Formula  Symmetry  Theory  Remark  Result
TiPtNi2Ge2  P4mm  PET-OMat-S (machine-learned potential)  -  shear modulus (Hill average) 49.10 GPa; Young's modulus (Hill average) 133.8 GPa; elastic constant C11 200.7 GPa; elastic constant C12 127.0 GPa; elastic constant C13 138.8 GPa; elastic constant C33 262.6 GPa
Cr2AmP4O14  P-1  r²SCAN+U  -  mean electron mass 11.00 electron masses
iridium(100) on gallium antimonide (100)  -  r²SCAN+rVV10  this method failed a lab check: work of separation  work of separation 3.87 J/m²
RhNa2K3F9  C2/m  HSE06  -  computed band gap 1.69 eV